DFT results

With r2SCAN+rVV10, we obtain for Sr2PtN2 in No. 139 a largest atomic moment of 0.51 μB, a magnetisation of 0.00 T and a lead of parallel spins over the best other order of -85 meV per magnetic atom.
With r2SCAN+SOC, we obtain for β-NaOH·4H2O a valence spin splitting of 1 meV and a conduction spin splitting of 0.00 meV.
With r2SCAN+rVV10, we obtain for Sb2AsSe2 in C2/m an electrons per atom (filled shells, Sb 5s) of 1.8, a band centre from the valence band top (filled shells, Sb 5s) of -8.83 eV, an electrons per atom (filled shells, Sb 5p) of 2.7, an electrons per atom (filled shells, As 4s) of 1.8, a band centre from the valence band top (filled shells, As 4s) of -10.68 eV and an electrons per atom (filled shells, As 4p) of 3.3.
Calculations on Mn3Co3Ni in No. 107 with GGA-PBEsol (remark: not the ground state) yield a density of states within about 0.2 eV of the Fermi level of 1.397 states/eV per atom, a spin polarisation near the Fermi level of 4.38 % and a largest spin moment on one atom of 0.533 μB.